DFT results

Task: estimate the HSE06 hybrid DFT result for migration of the bromine interstitial in tungsten diselenide [P63/mmc] (bulk 2H, +1 charge state).
Answer: migration energy in the (0 0 1) plane 0.25 eV

Q: What does r2SCAN+rVV10 give for HgAs2 [C2/m]?
A: The principal component of the electric field gradient at the arsenic site is -9.84 ×10²¹ V/m², the As quadrupolar asymmetry parameter ηQ is 0.50, the magnitude of CQ(As) is 74.0 MHz and the max. NQR freq. (As) is 38.5 MHz.

Q: What does r2SCAN+rVV10 give for a hexagonal Hf(10-11)/trigonal Ta2C(01-11) junction?
A: The work of separation per unit area is 4.90 J m⁻², the shortest film–substrate distance is 2.29 Å and the contact potential difference (CPD) is -0.39 eV.

Task: estimate the Boltzmann equation in r2SCAN result for IrY3O6 [R-3].
Answer: wave-like tunneling fraction of the lattice thermal conductivity at 300 K from the Boltzmann transport equation with r2SCAN 4.97 %, ratio of largest to smallest principal lattice thermal conductivity at 300 K from the phonon Boltzmann equation at the r²SCAN level 1.45, 300 K lattice thermal conductivity (LTC) in the lowest-κ direction from r2SCAN Boltzmann transport calculations 6.56 W/m·K, r2SCAN average phonon linewidth-to-frequency ratio at 300 K 1.4 % and average lattice thermal conductivity at 300 K (r2SCAN) 8.52 W/m·K